DFT results

Crystal & Space group & Case & Method & Remark & Result \\
\hline
CMnPdY2 & P4/mmm, no. 123 & - & r2SCAN & - & electric field gradient (EFG) V_zz at palladium nuclei 7.08 ×10²¹ V/m²; asymmetry parameter η of the Pd EFG tensor 0.00; magnitude of C_Q(Pd) 113 MHz; highest pure quadrupole resonance frequency of palladium 33.9 MHz; electric field gradient (EFG) V_zz at carbon nuclei -1.29 ×10²¹ V/m²; asymmetry parameter η of the C EFG tensor 0.00 \\
Ag3Au4 & Immm, no. 71 & - & r2SCAN+SOC & - & DOS within ~0.2 eV of E_F 0.236 states/eV per atom \\
triclinic CaGe2O5 & - & Fe-on-Ge substitution, site 1b, x/a = 0, y/b = 0, z/c = 0.5 & HSE06 & - & donor level (+1/0) above E_v 0.48 eV; donor level (+1/0) below E_c 4.14 eV; acceptor level (0/-1) above E_v 1.61 eV; acceptor level (0/-1) below E_c 3.02 eV; double acceptor level (-1/-2) above E_v 4.53 eV; double acceptor level (-1/-2) below E_c 0.09 eV \\
K2CrCl5·H2O & Pnma, no. 62 & - & r2SCAN+U & - & volume per atom 21.1 Å³/atom \\
Br6FLi4V & Cm, no. 8 & - & r2SCAN+U+rVV10 & - & ΔH_f -1.69 eV per atom \\
F5FrTl4 & C2/m, no. 12 & - & r2SCAN & - & calculated E_g 3.37 eV \\
Sr4YZn5 & P4/mmm, no. 123 & - & r2SCAN & metallic, and in good metals electrons carry most of the heat & B/G 1.56; compressional wave velocity 3.65 km s⁻¹; transverse elastic wave velocity v_t 2.15 km s⁻¹; Debye sound velocity v_D 2.38 km s⁻¹; Debye temperature θ_D 234 K; minimum lattice contribution to the thermal conductivity 0.48 W/mK \\
CoCu6Nb2Ti & P4mm, no. 99 & - & LDA & - & ΔH_f 0.01 eV per atom \\
As2S3 & Pnma, no. 62 & - & HSE06+D3(BJ) & - & lowest zone-centre optic mode frequency (negative when imaginary) -25.03 1/cm \\
C24H20BCs & I-42m, no. 121 & - & r2SCAN+rVV10 and r2SCAN & - & electron–LO-phonon coupling constant α_e 1.07; polaron binding energy for electrons 30 meV; electron polaron mass 2.7 mₑ; average ħω_LO 28 meV \\
VTi2Si3C6 & P3m1 & at 8 GPa & PET-OMat-S (machine-learned potential) & - & volume per atom 11.2 Å³/atom \\
BaLaRh2In4 & Amm2 & - & r2SCAN & - & stiffness matrix element C44 16.0 GPa; stiffness matrix element C55 35.8 GPa; stiffness matrix element C66 56.3 GPa \\
AgGa4Pt3Y2 & P-4m2, no. 115 & - & r2SCAN & - & abs. cross section per particle volume (small sphere in water, 400–700 nm) 26 μm²/μm³; abs. cross section per particle volume (small sphere in water, 700–1350 nm) 4.7 μm²/μm³ \\
AlCoS7Sm3 & P6_3, no. 173 & - & r2SCAN shifted to the HSE06 gap & 4f levels left out & calculated absorption onset relative to the band gap 0.22 eV; α at 589 nm (direct transitions only) 0.44 per μm; ideal solar cell efficiency for a 0.5 μm thick absorber with direct absorption only 18.2 % \\
IrMgNiTi & F-43m, no. 216 & - & r2SCAN & - & density of states at the Fermi level 0.63 per eV per atom \\
HfO4Zr & Pc, no. 7 & complex formed by a Ga-on-Hf substitution and an Y-on-Zr substitution, modeled as an ordered alloy & r2SCAN & - & E_bind (isolated defects minus complex) for Ga(Hf)^{0} + Y(Zr)^{0} -> (Ga(Hf)-Y(Zr))^{0} 0.74 eV; E_bind (isolated defects minus complex) for Ga(Hf)^{-1} + Y(Zr)^{-1} -> (Ga(Hf)-Y(Zr))^{-2} -0.07 eV \\
Ba2BiO4 & P1, no. 1 & C-on-O substitution, Wyckoff 1a (0.17, 0.15, 0.84), at the chemical potential limit that most favors the defect & r2SCAN with HSE06 band edges & further charges may be stable & ΔE_f(q = 0) with the Fermi energy at the VBM 6.49 eV \\
Cl9Cs3Mg2Pu & P-3m1, no. 164 & - & r2SCAN+rVV10 & - & nearest-neighbour Mg–Cl distance 2.49 angstrom; nearest-neighbour Pu–Cl distance 2.80 angstrom; nearest-neighbour Cs–Cl distance 3.65 angstrom \\
AgC2K2O6 & C2/m, no. 12 & - & r2SCAN & - & E_hull 0.0 meV atom⁻¹; atomization energy per atom 4.85 eV per atom; mass density 3.23 g/cc \\
S3SnZr & Pnma, no. 62 & - & r2SCAN and r2SCAN+rVV10 & - & static dielectric constant ε_0 22.7 \\
La4V3O12(PO4) & P1 & - & HSE06 & - & calculated E_g 5.06 eV \\
Nb3Sn(110) on cubic ZnS(110) & - & - & r2SCAN+rVV10 with HSE06 band edges & this method failed a lab check: a barrier's change between two metals on one substrate & Schottky barrier to the conduction band 1.02 eV; Schottky barrier to the valence band 2.39 eV \\
Co3Hf2Ru & R-3m, no. 166 & - & r2SCAN & - & calculated E_g 0.00 eV \\
Y3InN2 & P63/mmc & spin-orbit: if heavy & r2SCAN with the coupling to phonons & - & electronic heat capacity coefficient calculated with r2SCAN, after any correction for spin-orbit interaction 7.36 mJ/(mol K²) \\